Calculations on hexagonal Ag3 Au2 K1 (P6/mmm, #191) with r2SCAN, harmonic yield a first phonon band gap edge ratio from r2SCAN (upper/lower, 1 when there is no gap) of 1, a ZPVE (r²SCAN) of 18.6 meV/atom and a S_vib(298 K, r2SCAN) of 277.8 J/(mol K).

Calculations on trigonal Hf2 Sb1 Se6 (P3̄1m, #162) with r2SCAN+rVV10, harmonic yield a first phonon band gap edge ratio from r2SCAN (upper/lower, 1 when there is no gap) of 1, a ZPVE (r²SCAN) of 24.1 meV/atom and a S_vib(298 K, r2SCAN) of 360.9 J/(mol K).

With r2SCAN, harmonic, we obtain for monoclinic Au1 B1 Pd4 (C2/m, #12) a first phonon band gap edge ratio from r2SCAN (upper/lower, 1 when there is no gap) of 1.13, a ZPVE (r²SCAN) of 35.8 meV/atom and a S_vib(298 K, r2SCAN) of 207.6 J/(mol K).

With r2SCAN, harmonic, we obtain for C14 Laves phase ScTc2 (P63/mmc) a first phonon band gap edge ratio from r2SCAN (upper/lower, 1 when there is no gap) of 1, a ZPVE (r²SCAN) of 31.8 meV/atom and a S_vib(298 K, r2SCAN) of 97.2 J/(mol K).

With r2SCAN+rVV10, harmonic, we obtain for cubic Au1 Ba2 Sb1 (Fm3̄m, #225) a first phonon band gap edge ratio from r2SCAN (upper/lower, 1 when there is no gap) of 1, a ZPVE (r²SCAN) of 12.7 meV/atom and a S_vib(298 K, r2SCAN) of 221.2 J/(mol K).

Calculations on cubic Cl8 K6 Mg1 (Fm3̄m, #225) with r2SCAN, harmonic yield a first phonon band gap edge ratio from r2SCAN (upper/lower, 1 when there is no gap) of 1.14, a ZPVE (r²SCAN) of 24.7 meV/atom and a S_vib(298 K, r2SCAN) of 580 J/(mol K).

With r2SCAN+rVV10, harmonic, we obtain for orthorhombic Cu1 Hf3 Sc1 Te2 Zr2 (Amm2, #38) (element: Te) a first phonon band gap edge ratio from r2SCAN (upper/lower, 1 when there is no gap) of 1, a ZPVE (r²SCAN) of 27.3 meV/atom, a S_vib(298 K, r2SCAN) of 323.1 J/(mol K), an average vibrational frequency of Te (r2SCAN) of 141 cm⁻¹, a Te-sublattice mean force constant at the r2SCAN level of 163 N/m and a 1D u_rms(Te) at 0 K (r2SCAN) of 0.0326 Å.

With r2SCAN, harmonic, we obtain for Ba9Sc2Si6O24 (R-3) a first phonon band gap edge ratio from r2SCAN (upper/lower, 1 when there is no gap) of 1.12, a ZPVE (r²SCAN) of 69.6 meV/atom and a S_vib(298 K, r2SCAN) of 931 J/(mol K).

Calculations on cubic Ag2 O7 Pd2 (Fd3̄m, #227) with r2SCAN, harmonic yield a first phonon band gap edge ratio from r2SCAN (upper/lower, 1 when there is no gap) of 1.15, a ZPVE (r²SCAN) of 64.5 meV/atom and a S_vib(298 K, r2SCAN) of 217 J/(mol K).

With r2SCAN, harmonic, we obtain for orthorhombic Ba1 Cu2 Te2 (Pnma, #62) a first phonon band gap edge ratio from r2SCAN (upper/lower, 1 when there is no gap) of 1, a ZPVE (r²SCAN) of 18.3 meV/atom and a S_vib(298 K, r2SCAN) of 230.5 J/(mol K).

With r2SCAN, harmonic, we obtain for trigonal La1 O6 Sb1 Ti1 (P312, #149) a first phonon band gap edge ratio from r2SCAN (upper/lower, 1 when there is no gap) of 1.04, a ZPVE (r²SCAN) of 67.4 meV/atom and a S_vib(298 K, r2SCAN) of 177.3 J/(mol K).

Calculations on rhombohedral Cl1 Cu1 O2 Sr2 (R3̄m, #166) (element: Cu) with r2SCAN, harmonic yield a first phonon band gap edge ratio from r2SCAN (upper/lower, 1 when there is no gap) of 1.35, a ZPVE (r²SCAN) of 42.7 meV/atom, a S_vib(298 K, r2SCAN) of 183.6 J/(mol K), an average vibrational frequency of Cu (r2SCAN) of 170 cm⁻¹, a Cu-sublattice mean force constant at the r2SCAN level of 208 N/m and a 1D u_rms(Cu) at 0 K (r2SCAN) of 0.0492 Å.

Calculations on rhombohedral Ag1 S1 Sc1 Se1 (R3m, #160) with r2SCAN+rVV10, harmonic yield a first phonon band gap edge ratio from r2SCAN (upper/lower, 1 when there is no gap) of 1.08, a ZPVE (r²SCAN) of 30.7 meV/atom and a S_vib(298 K, r2SCAN) of 149.2 J/(mol K).

Calculations on orthorhombic Ag4 La3 Sn4 (Immm, #71) with r2SCAN, harmonic yield a first phonon band gap edge ratio from r2SCAN (upper/lower, 1 when there is no gap) of 1, a ZPVE (r²SCAN) of 18.8 meV/atom and a S_vib(298 K, r2SCAN) of 495 J/(mol K).

Calculations on orthorhombic Ge1 Nb1 (Pnma, #62) with r2SCAN, harmonic yield a first phonon band gap edge ratio from r2SCAN (upper/lower, 1 when there is no gap) of 1.04, a ZPVE (r²SCAN) of 29.5 meV/atom and a S_vib(298 K, r2SCAN) of 68.0 J/(mol K).

With r2SCAN, harmonic, we obtain for hexagonal N4 Sc3 Ta1 (P6₃/mmc, #194) a first phonon band gap edge ratio from r2SCAN (upper/lower, 1 when there is no gap) of 1, a ZPVE (r²SCAN) of 73.8 meV/atom and a S_vib(298 K, r2SCAN) of 120.0 J/(mol K).